DFT results

At the r2SCAN level, monoclinic Cd₂AlTaO₆ (P2₁/c, no. 14) shows a hull distance of 8 meV per atom, a cohesive energy of the solid of 5.52 eV atom⁻¹, a ρ_calc of 8.07 g/cm3 and a ΔEf with SOC of -2.443 eV atom⁻¹.
At the r2SCAN level, tetragonal Mg₂HgZnS₄ (I4̄2m, no. 121) shows a hull distance of 29 meV per atom, a cohesive energy of the solid of 3.26 eV atom⁻¹, a ρ_calc of 4.07 g/cm3 and a ΔEf with SOC of -1.119 eV atom⁻¹.
Experimentally, CdP2 (α, Pna21) has a density of 4.19 g/cm³ (single crystal, directly measured density). At the r2SCAN level, tetragonal CdP₂ (I4₁22, no. 98) shows a hull distance of 20 meV per atom, a cohesive energy of the solid of 2.80 eV atom⁻¹ and a ρ_calc of 4.30 g/cm3.
According to r²SCAN+rVV10, monoclinic KDy(C₂O₄)(SO₄)·H₂O (P2₁/c, no. 14) (remark: 4f levels left out) has a hull distance of 14 meV per atom and a ρ_calc of 3.68 g/cm3.
According to r²SCAN+rVV10, orthorhombic Rb₂NaMgCl₅ (Cmc2₁, no. 36) has a hull distance of 73 meV per atom, a cohesive energy of the solid of 3.44 eV atom⁻¹ and a ρ_calc of 2.66 g/cm3.
At the r²SCAN+rVV10 level, monoclinic K₃NpSb₂Se₆ (C2/m, no. 12) shows a hull distance of 16 meV per atom, a cohesive energy of the solid of 3.59 eV atom⁻¹, a ρ_calc of 5.05 g/cm3 and a ΔEf with SOC of -1.125 eV atom⁻¹.
According to r²SCAN+rVV10, BaAuScTe3 (C2/m) has a hull distance of 104 meV per atom, a cohesive energy of the solid of 4.19 eV atom⁻¹, a ρ_calc of 6.85 g/cm3 and a ΔEf with SOC of -1.220 eV atom⁻¹.
According to r²SCAN+rVV10, monoclinic Cs₂PrNdS₄ (P2/m, no. 10) (remark: 4f levels left out) has a hull distance of 3 meV per atom and a ρ_calc of 4.53 g/cm3.